Simulation summary

r2SCAN predicts that BiCa₂O₆Pb (R3) has a reflectance at 589 nm of 16.47 %, a n at 193 nm of 1.923 and an extinction coefficient at 193 nm of 0.256.
MS2 predicts that TiAuZnAl (Pmmm) has a calculated band gap of 0.00 eV.